{"compound": "AlB2-type LuB2", "space_group": "P6/mmm", "system": "no spin", "method": "r2SCAN", "density [g/cm3]": 9.79, "energy of cohesion [eV atom⁻¹]": 6.34, "DOS at EF [per eV per atom]": 0.263, "experiment": "LuB2 (hexagonal, P6/mmm): density 9.76 g/cm³"}
{"compound": "LiYAl2", "space_group": "Fm-3m", "method": "r2SCAN", "density [g/cm3]": 3.08, "formation energy with respect to competing phases [meV/atom]": 204, "energy of cohesion [eV atom⁻¹]": 3.45, "DOS at EF [per eV per atom]": 0.28}